Computed values

r2SCAN predicts that ZrPd$_{2}$Zn in Pmmn, No. 59 has a density of 9.55 g/cm³, an E$_{compound}$ − E$_{competing}$ phases of -19 meV per atom, an E$_{coh}$ per atom of 4.54 eV atom⁻¹ and a DOS at the Fermi level of 0.50 per eV per atom.

r2SCAN predicts that Ti5Bi4 in I4/m has a density of 8.28 g/cm³.

r2SCAN gives MoVC in I-42d, No. 122 a density of 7.399 g/cm³, an average distance from each atom to its closest neighbor of 2.026 Å, an a of 6.917 Å, a lattice constant c of 5.963 Å and an average of the 3 shortest interatomic distances from the Mo site of 2.086 Å.

r2SCAN+rVV10 predicts that amorphous ZrHfSiO$_{x}$ (Zr:Hf:Si = 72:16:12) (remark: a learned potential made the glass) has a density of 5.788 g/cm³, an elastic modulus of 137.460 GPa, an average cation coordination number of 6.230, a mean bond length of 2.093 Å and a ΔE$_{f}$ of -3.585 eV atom⁻¹.